Calculated properties

magnesium vanadium oxide MgV₄O₁₀ [P-1] / r2SCAN+U / bulk modulus divided by modulus of rigidity: 1.41 / longitudinal sound velocity: 6.31 km s⁻¹ / shear wave velocity: 3.81 km s⁻¹ / average sound velocity: 4.21 km s⁻¹ / Debye temperature: 545 K / minimum lattice thermal conductivity κ_min: 1.5 W/(m K)
LiAl(NH2)4 [P21/c], Mg on Li's site, in equilibrium with the phases into which the crystal would decompose / r2SCAN+rVV10 with HSE06 band edges (remark: further charges may be stable) / defect formation energy ΔHD,q (q = +1, EF = EV): -2.60 eV